First-principles data

- LiScN2Cl2 (P21/c): DFT (PBEsol) volume of the unit cell (Z = 2) 232.6 Å³